Computed values

Crystal, Symmetry, System, Theory, Remark, Result
monoclinic In4S3Se3, C2, "As substitutional on Se (site 2 of 2), 1 out of 9", HSE06, -, theoretical energy gap between occupied and unoccupied states 0.000 eV
cubic Sc3GaC, Pm-3m, -, r²SCAN, -, formation energy from the elements -0.79 eV/atom
tetragonal GaB4As4Sb, I-4, -, LDA, doubtful: it includes the strain energy of another functional's geometry, formation energy from the elements 0.07 eV/atom
monoclinic Cu2HgSiSe2S2, C2, -, r²SCAN, -, formation energy from the elements -0.42 eV/atom
tetragonal Ba4Fe2S4I5, I4/m, -, r2SCAN+rVV10, -, ⟨V_Bader⟩(Ba) 27.6 Å^3; ⟨V_Bader⟩(Fe) 11.3 Å^3; ⟨V_Bader⟩(S) 27.9 Å^3; ⟨V_Bader⟩(I) 48.4 Å^3
rhombohedral Ta3Nb2Mo2, R-3m, -, r²SCAN, -, bulk elastic modulus 210 GPa
schafarzikite-type MgSb2O4, -, 121Sb Mössbauer parameters, r²SCAN, -, Sb isomer shift relative to InSb -2.56 mm/s; electric quadrupole interaction parameter eQV_zz for antimony 16.97 mm/s; zz component of the Sb electric-field-gradient tensor in its principal axis system -38.7 ×10²¹ V/m²; antimony electric field gradient (EFG) asymmetry parameter 0.16
tetragonal HfPt4Zn2Ga, P4/mmm, -, r²SCAN, -, volume-normalised absorption cross-section of a small spherical particle in water over 400–700 nm 15 μm²/μm³; volume-normalised absorption cross-section of a small spherical particle in water over 700–1350 nm 6.0 μm²/μm³
trigonal ZnPtF6, P-31c, T = 300 K, r²SCAN, -, intragranular κ_lat along the a axis (grain size 100 nm) 3.3 W m⁻¹ K⁻¹; κL ∥ b (within one 100 nm grain) 3.3 W m⁻¹ K⁻¹; κL ∥ c (within one 100 nm grain) 5.3 W m⁻¹ K⁻¹
Mn2Al5, P63/mmc, -, r²SCAN, -, Mn 3d partial density of states at the Fermi level per eV per Mn atom 0.48; Al 3p partial density of states at the Fermi level per eV per Al atom 0.15
cubic TiGa3, Pm-3m, -, r²SCAN, -, L* 78; CIELAB red-green coordinate a* -8; CIELAB b* 2; C*ab 8
triclinic Li4WO5, P-1, "N substitutional on O, 2i position, fractional coordinates 0.17, 0.81, 0.57", r2SCAN with HSE06 band edges, -, (+3/+2) CTL below the CBM 4.01 eV